Simulation summary

compound & space group & case & theory & result \\
\hline
Ga$_{2}$AlP$_{2}$Sb & #156 & - & DFT (r2SCAN) & lowest optical phonon at the zone centre (negative if imaginary) 53.31 cm⁻¹; mean lattice thermal conductivity at 300 K 23.39 W/(m K); lattice thermal conductivity across the c axis at 300 K 27.39 W/(m K); lattice thermal conductivity along the c axis at 300 K 15.38 W/(m K); mean lattice thermal conductivity at 300 K with a single isotope of each element 23.93 W/(m K) \\
NbTi$_{2}$Si$_{2}$C$_{5}$ & #156 & - & MACE-MPA-0 (machine-learned potential) & lowest optical phonon at the zone centre (negative if imaginary) 68.45 cm⁻¹ \\
GeSb$_{2}$Te$_{4}$ (GST-124) & #160 & sheared by +1.5% between the [1-100] and [0001] axes & r2SCAN+rVV10 & lowest optical phonon at the zone centre (negative if imaginary) 35.08 cm⁻¹ \\
In$_{3}$Bi$_{2}$ & #164 & - & hybrid DFT (HSE06) & lowest optical phonon at the zone centre (negative if imaginary) 37.77 cm⁻¹ \\
SO3 & P21/c & - & r2SCAN+D3(BJ) & lowest optical phonon at the zone centre (negative if imaginary) 47.49 cm⁻¹ \\
MgCdZn2O4 & R3m & - & SevenNet-l3i5 (machine-learned potential) & lowest optical phonon at the zone centre (negative if imaginary) 46.45 cm⁻¹ \\
Ta$_{2}$ZrSi$_{2}$C$_{5}$ & #156 & - & DFT-PBEsol & lowest optical phonon at the zone centre (negative if imaginary) 33.44 cm⁻¹ \\
KTiF5 & Immm & - & DFT-PBEsol & lowest optical phonon at the zone centre (negative if imaginary) 21.42 cm⁻¹; mean electronic relative permittivity 2.114; long-wavelength refractive index (mean over directions) 1.454 \\
Ti$_{3}$SeS & #63 & - & DFT-PBEsol & lowest optical phonon at the zone centre (negative if imaginary) 94.30 cm⁻¹ \\
TiRu$_{2}$ & #227 & - & DFT (r2SCAN) & lowest optical phonon at the zone centre (negative if imaginary) -68.76 cm⁻¹ \\
HfMo$_{3}$W$_{2}$N$_{6}$ & #156 & - & MACE-MPA-0 (machine-learned potential) & lowest optical phonon at the zone centre (negative if imaginary) 61.35 cm⁻¹ \\
ZnHg3TeSe3 & Cm & - & PET-OMat-S+D3(BJ) (machine-learned potential) & lowest optical phonon at the zone centre (negative if imaginary) 11.68 cm⁻¹ \\